## Ga3AsTe2Se (Cm)
r2SCAN+rVV10 and r2SCAN results
elastic constant C11: 99.1 GPa
elastic constant C12: 12.6 GPa
elastic constant C13: 22.8 GPa
elastic constant C22: 95.6 GPa
elastic constant C23: 23.9 GPa
elastic constant C33: 74.4 GPa

## Ir4La2GeP3 (P-4m2)
DFT-r2SCAN results
elastic constant C11: 250 GPa
elastic constant C12: 149 GPa
elastic constant C13: 139 GPa
elastic constant C33: 291 GPa
elastic constant C44: 94.0 GPa
elastic constant C66: 79.0 GPa

## ZnCu4Hf (F-43m)
DFT-r2SCAN results
elastic constant C11: 227 GPa
elastic constant C12: 118 GPa
elastic constant C44: 86.4 GPa

## SrAu2(SO4)4 (C2/m)
DFT-r2SCAN results
elastic constant C11: 36.5 GPa
elastic constant C12: 10.1 GPa
elastic constant C13: 6.8 GPa
elastic constant C22: 110 GPa
elastic constant C23: 26.3 GPa
elastic constant C33: 49.1 GPa

## PdMg5Y (Cmcm)
DFT-r2SCAN results
elastic constant C44: 22.5 GPa
elastic constant C55: 51.7 GPa
elastic constant C66: 36.6 GPa

## Ba2SiSe2S2 (P2_1/m)
r2SCAN+rVV10 results
elastic constant C44: 21.3 GPa
elastic constant C55: 23.5 GPa
elastic constant C66: 15.3 GPa
elastic constant C15: -15.3 GPa
elastic constant C25: 0.4 GPa
elastic constant C35: 1.9 GPa

## PdRu3Ti8 (P4/mmm)
DFT-r2SCAN results
elastic constant C11: 315 GPa
elastic constant C12: 95.3 GPa
elastic constant C13: 114 GPa
elastic constant C33: 245 GPa
elastic constant C44: 82.6 GPa
elastic constant C66: 70.3 GPa

## Ru7Sc4Si6 (Im-3m)
DFT-r2SCAN results
elastic constant C11: 296 GPa
elastic constant C12: 127 GPa
elastic constant C44: 94.1 GPa

## Sr2BaAsN (P4/mmm)
r2SCAN+rVV10 results
elastic constant C11: 114 GPa
elastic constant C12: 25.1 GPa
elastic constant C13: 15.1 GPa
elastic constant C33: 111 GPa
elastic constant C44: 28.1 GPa
elastic constant C66: 42.7 GPa

## AlTaO4 (Pbcn)
DFT-r2SCAN results
elastic constant C44: 137 GPa
elastic constant C55: 222 GPa
elastic constant C66: 130 GPa

## Au2Sb (C2/m)
DFT-r2SCAN results
elastic constant C46: -15.8 GPa

## Sc4AsPTe2 (P2/m)
DFT-r2SCAN results
elastic constant C46: 16.1 GPa

## ZnMg4Ca (Pmma)
DFT-r2SCAN results
elastic constant C11: 48.7 GPa
elastic constant C12: 37.3 GPa
elastic constant C13: 21.7 GPa
elastic constant C22: 47.0 GPa
elastic constant C23: 28.6 GPa
elastic constant C33: 64.9 GPa

## Gd4Na5Si4O16F (I-4)
DFT-r2SCAN results
elastic constant C11: 169 GPa
elastic constant C12: 83.5 GPa
elastic constant C13: 73.8 GPa
elastic constant C33: 199 GPa
elastic constant C44: 52.3 GPa
elastic constant C66: 44.5 GPa

## ZrPtCu (I4mm)
DFT-r2SCAN results
elastic constant C11: 214 GPa
elastic constant C12: 150 GPa
elastic constant C13: 121 GPa
elastic constant C33: 321 GPa
elastic constant C44: 55.3 GPa
elastic constant C66: 106 GPa

## Pt2Ir3La8 (P-1)
DFT-r2SCAN results
elastic constant C44: 10.3 GPa
elastic constant C55: 11.8 GPa
elastic constant C66: 11.6 GPa
elastic constant C14: -1.7 GPa
elastic constant C15: -2.0 GPa
elastic constant C16: 2.0 GPa

## Bi2TlO4Br (P4/mmm)
DFT-r2SCAN results
elastic constant C11: 148 GPa
elastic constant C12: 95.6 GPa
elastic constant C13: 32.9 GPa
elastic constant C33: 82.4 GPa
elastic constant C44: 4.5 GPa
elastic constant C66: 79.8 GPa

## ZnPdMg2 (Cmcm)
DFT-r2SCAN results
elastic constant C11: 113 GPa
elastic constant C12: 55.0 GPa
elastic constant C13: 37.6 GPa
elastic constant C22: 131 GPa
elastic constant C23: 58.6 GPa
elastic constant C33: 144 GPa

## Ca3Pt7B2 (R-3m)
DFT-r2SCAN results
elastic constant C11: 270 GPa
elastic constant C12: 101 GPa
elastic constant C13: 92.3 GPa
elastic constant C33: 284 GPa
elastic constant C44: 48.8 GPa
elastic constant C14: 8.4 GPa

## TaAgS3 (Cmcm)
DFT-r2SCAN results
elastic constant C44: 50.9 GPa
elastic constant C55: 57.7 GPa
elastic constant C66: 10.1 GPa

## GeSe2O6 (P2_1/c)
DFT-r2SCAN results
elastic constant C44: 59.5 GPa
elastic constant C55: 42.7 GPa
elastic constant C66: 24.0 GPa
elastic constant C15: 7.4 GPa
elastic constant C25: 3.2 GPa
elastic constant C35: 3.5 GPa

## La3CF5 (C2/c)
DFT-r2SCAN results
elastic constant C44: 45.4 GPa
elastic constant C55: 35.3 GPa
elastic constant C66: 35.9 GPa
elastic constant C15: 0.2 GPa
elastic constant C25: 2.1 GPa
elastic constant C35: 0.1 GPa

## Cu4AuZn8 (I4/mmm)
DFT-r2SCAN results
elastic constant C11: 213 GPa
elastic constant C12: 63.5 GPa
elastic constant C13: 67.1 GPa
elastic constant C33: 182 GPa
elastic constant C44: 49.5 GPa
elastic constant C66: 34.0 GPa

## InScS3 (P2_1/m)
r2SCAN+rVV10 results
elastic constant C11: 69.1 GPa
elastic constant C12: 19.9 GPa
elastic constant C13: 19.2 GPa
elastic constant C22: 92.4 GPa
elastic constant C23: 17.1 GPa
elastic constant C33: 45.7 GPa

## Sm2AlGe6 (C2/m)
DFT-r2SCAN results
elastic constant C11: 125 GPa
elastic constant C12: 75.8 GPa
elastic constant C13: 44.2 GPa
elastic constant C22: 127 GPa
elastic constant C23: 39.4 GPa
elastic constant C33: 160 GPa

## Mo4Ta3Hf (P4/mmm)
DFT-r2SCAN results
elastic constant C11: 291 GPa
elastic constant C12: 207 GPa
elastic constant C13: 159 GPa
elastic constant C33: 330 GPa
elastic constant C44: 42.3 GPa
elastic constant C66: 79.4 GPa

## BeAs2 (P2_1/c)
DFT-r2SCAN results
elastic constant C44: 42.2 GPa
elastic constant C55: 59.5 GPa
elastic constant C66: 56.7 GPa
elastic constant C15: -6.4 GPa
elastic constant C25: 5.7 GPa
elastic constant C35: 0.3 GPa

## ScY4As5 (I4/m)
DFT-r2SCAN results
elastic constant C11: 179 GPa
elastic constant C12: 41.9 GPa
elastic constant C13: 28.7 GPa
elastic constant C33: 190 GPa
elastic constant C44: 44.7 GPa
elastic constant C66: 57.7 GPa

## VZnF5 (C2/c)
r2SCAN+U results
remark: elastically unstable
elastic constant C11: 189 GPa
elastic constant C12: 30.8 GPa
elastic constant C13: 68.1 GPa
elastic constant C22: 165 GPa
elastic constant C23: 59.9 GPa
elastic constant C33: 134 GPa

## Zn2Sr2Si (C2/m)
DFT-r2SCAN results
elastic constant C44: 33.7 GPa
elastic constant C55: 20.0 GPa
elastic constant C66: 27.3 GPa
elastic constant C15: -8.3 GPa
elastic constant C25: 5.7 GPa
elastic constant C35: -8.6 GPa

## Cu2Mg7O9 (P-1)
DFT-r2SCAN results
elastic constant C24: 12.3 GPa
elastic constant C25: -1.6 GPa
elastic constant C26: 33.2 GPa
elastic constant C34: -12.4 GPa
elastic constant C35: -23.9 GPa
elastic constant C36: 3.8 GPa

## YLaO3 (C2)
DFT-r2SCAN results
elastic constant C46: 0.3 GPa